Computed values

Formula & Symmetry & Case & Functional & B$_{0}$ [GPa] & observed \\
\hline
KSi$_{2}$As$_{3}$ & No. 15 & - & DFT-r2SCAN & 38 & - \\
GdFClI & No. 160 & - & HSE06+D3(BJ) & 36 & - \\
NbNiP (niobium nickel phosphide) & No. 62 & - & r2SCAN+rVV10 & 240 & - \\
Ni3ZnSi2 & P6/mmm & - & DFT-r2SCAN & 171 & - \\
freieslebenite (PbAgSbS$_{3}$) & - & - & DFT-r2SCAN & 32 & - \\
Al$_{2}$Ir$_{2}$FeMnNb$_{2}$ & No. 115 & - & DFT-PBEsol & 236 & - \\
Ca$_{2}$Zn$_{3}$O$_{5}$ (calcium zinc oxide) & No. 160 & - & MACE-MPA-0 (machine-learned potential) & 94 & - \\
VWO4 & Pmn21 & - & DFT-PBEsol & 103 & - \\
zinc-blende gallium arsenide & - & - & AFQMC & 84 & bulk modulus = 75 GPa (cubic) \\
AlAgP$_{2}$S$_{6}$ & No. 43 & - & DFT-r2SCAN & 28 & - \\
Ba$_{5}$Ge$_{2}$As & No. 140 & - & DFT-r2SCAN & 28 & - \\
Sc$_{2}$TiB$_{6}$ (scandium titanium boride) & No. 191 & - & DFT-r2SCAN & 214 & - \\
MgZn3Te4 & I-42m & - & DFT-r2SCAN & 46 & - \\
ZnSc$_{2}$GeO$_{6}$ & No. 146 & - & DFT-PBEsol & 152 & - \\
Sc$_{4}$GaN$_{3}$ (scandium gallium nitride) & No. 194 & - & DFT-r2SCAN & 151 & - \\
Cu$_{2}$SiTe$_{3}$ & No. 44 & at 2 GPa & DFT-PBEsol & 71 & - \\